Calculated properties

At the r2SCAN+U level, zinc bichromate (C2/c) shows a unit cell volume of 572.0 Å³ and a number of formula units Z of 4.
At the r²SCAN level, TiIr₃ (P6₃/mmc) shows a unit cell volume of 114.6 Å³, a number of atoms in the cell of 8 and a volume per atom of 14.33 Å³.
At the BEEF-vdW level, dicesium carbonate (P2₁/c) shows a unit cell volume (Z = 4) of 550.8 Å³.
At the r²SCAN level, MgZr₃C (Pm3̄m) shows a unit cell volume (Z = 1) of 97.12 Å³.
According to r²SCAN, TaMoB2 (Amm2) has a unit cell volume (Z = 2) of 86.00 Å³ and a volume per atom of 10.75 Å³.
According to PW91, TiTa₂NbSi₈ (Pmm2) has a unit cell volume of 180.5 Å³, a number of formula units Z of 1 and a volume per atom of 15.04 Å³.
According to r2SCAN+rVV10, LiSnSe₂ (I4₁/amd) has a unit cell volume of 351.2 Å³, a number of formula units Z of 4 and a volume per atom of 21.95 Å³.
At the r2SCAN+rVV10 level, CaHf₃N₄ (I4/mmm) shows a unit cell volume (Z = 2) of 190.9 Å³.